Computed values

HSE06+D3 run on HgInGaSe4 in I-4 finished: formation energy = -0.59 eV/atom
DFT-r2SCAN run on RhV6Si in Pm-3 finished: formation energy = -0.41 eV/atom
r²SCAN+rVV10 run on Co3TiSe4 in P-4 finished: formation energy = -0.54 eV/atom
DFT-r2SCAN run on TiMnN2 in P3m1 finished: formation energy = -1.23 eV/atom
DFT-HSE06 run on PdLi2O2 in Immm finished: formation energy = -1.45 eV/atom
PET-OMat-S (machine-learned potential) run on Nb2CSn MAX phase in P63/mmc finished: formation energy = -0.46 eV/atom
DFT-r2SCAN run on NeHfCl3 in P6_3/mmc finished: formation energy = -1.58 eV/atom
DFT-PBE run on Ag2BaS2 in I4/mmm finished: formation energy = -0.95 eV/atom
PET-OMAD-S (machine-learned potential) run on TlLiGe in F-43m finished: formation energy = -0.10 eV/atom
r²SCAN+U+rVV10 run on FeTlCl3F in Amm2 finished: formation energy = -1.42 eV/atom
r²SCAN+U run on tripotassium hexafluorocobaltate in Fm-3m finished: formation energy = -2.72 eV/atom
DFT-r2SCAN run on Sb2O2ICl in P-1 finished: formation energy = -1.10 eV/atom
TPSS run on AgPt in Pm-3m finished: formation energy = 0.17 eV/atom
DFT-PBE run on Ti2CeSi2 in I4/mmm finished: formation energy = -0.68 eV/atom
r²SCAN+rVV10 run on RuC3O3I2 in C2/m finished: formation energy = -0.67 eV/atom
DFT-PBEsol run on SnAg2 in R-3m finished: formation energy = 0.04 eV/atom
DFT-r2SCAN run on TaWB4 in P63mc finished: formation energy = -0.52 eV/atom
DFT-r2SCAN run on CrSiAs in C2/m finished: formation energy = -0.03 eV/atom
DFT-r2SCAN run on Re3Au2Se6 in C2/c finished: formation energy = -0.34 eV/atom
DFT-PBE run on Dy2Pd2Pb in P4/mbm finished: formation energy = -0.84 eV/atom
DFT-PBEsol run on L12 AuCu3 in Pm-3m finished: formation energy = -0.05 eV/atom; vs measured: formation enthalpy -26.8 kJ/mol (L12)
r²SCAN+U run on Ra3Ni3O8 in P-3m1 finished: formation energy = -1.67 eV/atom
DFT-PBE run on Pt3PdGe2Si2 in Pm finished: formation energy = -0.53 eV/atom
DFT-r2SCAN run on AuNaTe in P2_1/m finished: formation energy = -0.61 eV/atom